{"formula": "tetragonal titanium aluminide (110) on top of trigonal tellurium (10-10)", "xc": "r²SCAN+rVV10 with HSE06 band edges", "remark": "this method failed a lab check: a barrier's change between two metals on one substrate", "n-type Schottky barrier height [eV]": 0.27, "p-type Schottky barrier height [eV]": 0.14}
{"formula": "Ag2Mo2O7", "sg": "P-1", "xc": "DFT-r2SCAN", "B0 [GPa]": 62}